[r2SCAN with HSE06 band edges] CuAu-ordered InGaP2 in P-4m2, interstitial Ga, in the growth that favours it most (remark: further charges may be stable): formation energy (E_F = E_g/2) = 2.95 eV
[r2SCAN with HSE06 band edges] magnesium imide (MgNH) in P6/m, No. 175, point defect C_N, 6k site at (0.08, 0.35, 0.5), chemical potentials set by the host's decomposition phases: formation energy (E_F = E_g/2) = 2.99 eV
[r2SCAN with HSE06 band edges] SrY2O4 in Fd-3m, interstitial H, in the growth that favours it most: formation energy (E_F = E_g/2) = 1.08 eV
[r2SCAN+rVV10 with HSE06 band edges] 1T-hafnium disulphide in P-3m1, No. 164, point defect Va_Hf, defect formation energy minimized over growth conditions: formation energy (E_F = E_g/2) = 3.36 eV
[r2SCAN with HSE06 band edges] VCu2RbS4 in Ama2, No. 40, point defect Si_V, defect formation energy minimized over growth conditions (remark: further charges may be stable): formation energy (E_F = E_g/2) = 0.45 eV
[r2SCAN with HSE06 band edges] Al2Ga2As2O9 in Pbam, No. 55, vanadium replacing arsenic, defect formation energy minimized over growth conditions: formation energy (E_F = E_g/2) = 2.05 eV
[r2SCAN with HSE06 band edges] tetragonal dysprosium niobate, point defect H_i, defect formation energy minimized over growth conditions: formation energy (E_F = E_g/2) = 0.94 eV
[r2SCAN with HSE06 band edges] NdOCl in P4/nmm, Zr on Nd's site, in the growth that favours it most: formation energy (E_F = E_g/2) = -0.47 eV
[r2SCAN with HSE06 band edges] TaRhSr2O6 in I4/m, No. 87, point defect Ta_Rh, defect formation energy minimized over growth conditions (remark: further charges may be stable): formation energy (E_F = E_g/2) = 0.40 eV
[r2SCAN+rVV10 with HSE06 band edges] BiSnBS4 in P21, interstitial H, in the growth that favours it most: formation energy (E_F = E_g/2) = 1.16 eV
[r2SCAN+rVV10 with HSE06 band edges] ordered Hg0.5Zn0.5Se in Pna21, No. 33, point defect F_Se, 4a (0.07, 0.61, 0.65), allowed μ_i giving the lowest defect ΔH_f: formation energy (E_F = E_g/2) = 0.76 eV
[r2SCAN with HSE06 band edges] HgCu2SiSe2S2 in Fmm2, No. 42, point defect P_Si, defect formation energy minimized over growth conditions: formation energy (E_F = E_g/2) = 1.23 eV
[r2SCAN+rVV10 with HSE06 band edges] AgCu2NbSe4 in P-42m, Cu vacancy, in the growth that favours it most: formation energy (E_F = E_g/2) = 0.30 eV
[r2SCAN+rVV10 with HSE06 band edges] BeHgTe2 in I-42d, No. 122, point defect I_Te, defect formation energy minimized over growth conditions: formation energy (E_F = E_g/2) = 1.19 eV
[r2SCAN+rVV10 with HSE06 band edges] SnAl4Se7 in Pc, No. 7, point defect N_Se, 2a (0.21, 0.24, 0.93), allowed μ_i giving the lowest defect ΔH_f (remark: further charges may be stable): formation energy (E_F = E_g/2) = 1.20 eV
[r2SCAN with HSE06 band edges] hexagonal Ga2S3 in P61, interstitial H, in the growth that favours it most: formation energy (E_F = E_g/2) = 1.12 eV
[r2SCAN with HSE06 band edges] GeTa2O6 in Cc, No. 9, point defect H_i, defect formation energy minimized over growth conditions: formation energy (E_F = E_g/2) = 1.06 eV
[r2SCAN with HSE06 band edges] BiCuOSe in P4/nmm, Sn on Bi's site, in the growth that favours it most: formation energy (E_F = E_g/2) = 1.14 eV
[r2SCAN with HSE06 band edges] TiMg6O8 in Fm-3m, No. 225, point defect Va_O, at (0.23, 0, 0), Wyckoff 24e, for the growth condition that minimizes the defect's E_f (remark: further charges may be stable): formation energy (E_F = E_g/2) = 0.74 eV
[r2SCAN+rVV10 with HSE06 band edges] SbPS4 in P-1, S on Sb's site, site 2i at 0.14 0.98 0.34, in the growth that favours it most: formation energy (E_F = E_g/2) = 0.56 eV
[r2SCAN+rVV10 with HSE06 band edges] Te2SO7 in Pmn21, No. 31, point defect C_O, 2a (0, 0.36, 0.22), allowed μ_i giving the lowest defect ΔH_f (remark: The perfect crystal gains by a distortion that a defect or a carrier set off in another calculation, so it is probably unstable at 0 K, and these numbers are for the undistorted form): formation energy (E_F = E_g/2) = 4.32 eV
[r2SCAN+rVV10 with HSE06 band edges] Mg4SnSe6 in Cc, N on Se's site, site 4a at 0.34 0.22 0.54, in the growth that favours it most: formation energy (E_F = E_g/2) = 2.42 eV
[r2SCAN with HSE06 band edges] Y2ZnO4 in C2/m, Mg on Y's site, site 4i at 0.11 0 0.45, in the growth that favours it most: formation energy (E_F = E_g/2) = 0.68 eV
[r2SCAN with HSE06 band edges] HfNa2Si2O7 in P-1, No. 2, point defect P_Si, 2i site at (0.19, 0.56, 0.66), under the growth conditions most favorable for the defect: formation energy (E_F = E_g/2) = -0.24 eV